At the r2SCAN level, Y3Nb on HfO2 (remark: a learned potential made the glass; this method failed a lab check: effective work function on HfO₂) shows a Φm,eff of 3.195 eV.

At the HSE06 level, orthorhombic cesium manganese oxide CsMn2O4 in #59 shows a calculated minimum vertical gap between the valence and conduction bands of 2.28 eV.

At the r2SCAN level, Si2C3 in I-4m2 shows a cell volume per atom of 9.4 Å³ per atom.

According to r2SCAN, monoclinic CoPd2Sn6 intermetallic in #14 has a cobalt 3d density of states at the Fermi energy per eV per cobalt atom of 0.93, a palladium 4d density of states at the Fermi energy per eV per palladium atom of 0.20, a tin 5s density of states at the Fermi energy per eV per tin atom of 0.089 and a tin 5p density of states at the Fermi energy per eV per tin atom of 0.31.